Computed values

formula	space group	method	cell volume V [Å³]	number of formula units Z
ScBiO3	P-1	SevenNet-l3i5 (machine-learned potential)	303.6	4